orthorhombic Cu3NbTe2Se2 (No. 35) / r2SCAN+rVV10 / ΔEf: -0.45 eV atom⁻¹
LiBO2 (I-42d) / AFQMC on cohesion (against r2SCAN) / cohesive energy correction ΔE_coh from AFQMC: 0.00 eV atom⁻¹